Calculated properties

Within r2SCAN+U, CaZnCoF6 (space group P-31c, no. 163) (absolute temperature 300 K) is found to have an ω at 50% κph accumulation of 60 cm-1 and an ω at 90% κph accumulation of 183 cm-1. Within r2SCAN+rVV10, Tb6CoTe2 (space group Pmc21) is found to have a Tb–Co nearest-neighbor distance of 2.70 Å and a Tb–Te nearest-neighbor distance of 3.18 Å. Within r2SCAN, MoFe2Ni9 (space group P4/mmm, no. 123) is found to have a real part of the dielectric function at 633 nm of -12 and an imaginary relative permittivity (2nk) at 633 nm of 40. LaScS2 (space group R3m, no. 160) was studied in PBEsol (remark: without LO-TO splitting), where its ω_max(Γ) equals 320 cm-1.